Simulation summary

Ca5MgTe6 [C2/m], fluorine at the tellurium position, 4i site at (0.26, 0, 0.74), under the growth conditions most favorable for the defect by r2SCAN+rVV10 with HSE06 band edges => formation energy with Fermi level in mid gap 1.49 eV
Zn2Al2Sn [I4/mmm] by r2SCAN meta-GGA => interband ε2 (0.5 eV) 110, interband ε2 (0.75 eV) 82, interband ε2 (1 eV) 55, interband ε2 (1.25 eV) 49, interband ε2 (1.5 eV) 44, interband ε2 (2 eV) 36
Nb3Pd [Cmmm] by DFT (PBEsol) => formation energy -0.17 eV/atom
a-Al0.6P0.4O1.9/gallium nitride heterojunction by r2SCAN with hybrid band edges (remark: a learned potential made the glass) => hole barrier 1.64 eV
Mg3Zr2Ti2 [Cmmm] by r2SCAN meta-GGA => permittivity at 633 nm (ε1) -11, permittivity at 633 nm (ε2) 34
CrRh4Zn3 [Pmmm] by r2SCAN meta-GGA => field gradient Vzz (Cr) -0.49 ×10²¹ V/m², field gradient's asymmetry (Cr) 0.75, quadrupole coupling size (Cr) 1.78 MHz, highest NQR line (Cr) 0.971 MHz
Ta6Nb5Sb [Immm] by r2SCAN meta-GGA => electrons per atom (filled shells, Ta 5d) 4.0, band centre from the Fermi level (filled shells, Ta 5d) -1.75 eV, electrons per atom (filled shells, Nb 4d) 4.3, band centre from the Fermi level (filled shells, Nb 4d) -1.75 eV, electrons per atom (filled shells, Sb 5s) 1.4, band centre from the Fermi level (filled shells, Sb 5s) -10.85 eV
Sc3BrCl7 [Cm] by HSE06 hybrid DFT => sizes of the largest moments within atomic spheres (Sc) 0.22 μB
BaBi2Se4 [Cmcm], holes in the valence band by HSE06 + SOC => Seebeck coefficient at 900 K (doping 1e+18 per cm³) -131 μV/K, Seebeck coefficient at 900 K (doping 1e+19 per cm³) 110 μV/K, Seebeck coefficient at 900 K (doping 1e+20 per cm³) 317 μV/K, Seebeck coefficient at 900 K (doping 1e+21 per cm³) 142 μV/K
NaTlB2Cl8 [R-3] by r2SCAN+rVV10 => electron mass (in the ab plane) 1.6 m_e, electron mass (along c) 10 m_e
dhcp palladium [P6_3/mmc], ε_[11-20] = +1.6%, uniaxial by r2SCAN meta-GGA => lattice constant a 2.742 Å, lattice constant c 9.077 Å, density 11.80 g/cm³, mean distance to the nearest neighbour 2.742 Å, shortest distance from Pd to its first shell of neighbours 2.742 Å, longest distance from Pd to its first shell of neighbours 2.802 Å [experiment: unstrained Pd (fcc, Fm-3m): density = 11.97 g/cm³ (293 K)]
Y5AuSb2 [Pnma] by r2SCAN+rVV10 => field gradient Vzz (Sb) -5.17 ×10²¹ V/m², field gradient's asymmetry (Sb) 0.91, quadrupole coupling size (Sb) 67.9 MHz, highest NQR line (Sb) 18.2 MHz
As10Te3 [R-3m] by r2SCAN+rVV10 => electrons per atom (filled shells, As 4s) 1.8, band centre from the Fermi level (filled shells, As 4s) -11.25 eV, electrons per atom (filled shells, As 4p) 3.2, band centre from the Fermi level (filled shells, As 4p) -4.27 eV, electrons per atom (filled shells, Te 5s) 1.9, band centre from the Fermi level (filled shells, Te 5s) -11.75 eV
a-Si2N2O, sulfur at the nitrogen position, ⟨…⟩ over sites by r2SCAN meta-GGA (remark: the same calculation in HSE06 failed its lab check in oxides; a learned potential made the glass) => transition level above valence band (+2/+1) -0.58 eV, transition level above valence band (+1/0) 2.33 eV, transition level above valence band (0/-1) 1.78 eV, transition level above valence band (+1/-1) 2.05 eV
Ba2SbSnP [P2_1/m] by r2SCAN meta-GGA => lattice constant a 7.849 Å, lattice constant b 4.627 Å, density 4.756 g/cm³, mean distance to the nearest neighbour 2.848 Å, β of the conventional cell 108.9 °, mean distance from P to its nearest neighbour 2.538 Å
a-Hf12.5La9.1Si9.1Ti4.2O65.2 by r2SCAN+rVV10 (remark: a learned potential made the glass) => mean Born charge (Hf) 4.82 e, mean Born charge (La) 4.21 e, mean Born charge (O) -2.28 e, mean Born charge (Si) 3.44 e, mean Born charge (Ti) 4.51 e
SrZn2N2 [P-3m1] by HSE06 + SOC => undoped conductivity over relaxation time (900 K) 0.00021 ×10¹⁸ per Ω m s
Ca2Ir2Ge [Immm] by r2SCAN meta-GGA => density 8.75 g/cm³, energy above competing phases 73 meV/atom, cohesive energy 5.10 eV/atom, states at Fermi level 0.54 per eV per atom
Ca2IrPd3Si4 [P-4m2] by r2SCAN meta-GGA (remark: metallic, and in good metals electrons carry most of the heat) => bulk over shear modulus 2.42, longitudinal sound speed 5.31 km/s, transverse sound speed 2.74 km/s, mean sound speed 3.07 km/s, Debye temperature 355 K, minimum lattice thermal conductivity 0.90 W/(m K)
La4NS3Cl3 [P6_3mc], arsenic at the nitrogen position, 1 out of 4 by DFT (PBEsol) => substitution energy 3.89 eV
Pr21Fe8C12Bi7 [Fm-3m] by r2SCAN meta-GGA => largest spin moment within a sphere without 4f moments 1.84 μB, best other order less best altermagnet -5.4 meV per magnetic atom
SrLaAgSe2S [Cmcm], Cd on Ag's site, in the growth that favours it most by r2SCAN+rVV10 with HSE06 band edges (remark: further charges may be stable) => formation energy with Fermi level in mid gap 0.87 eV
K3IBr2 [P-3m1] by r2SCAN + SOC => r2SCAN gap with the coupling 4.12 eV
Cs3Al2F9 [P6_3/mmc] by r2SCAN meta-GGA => electron effective mass 0.49 m_e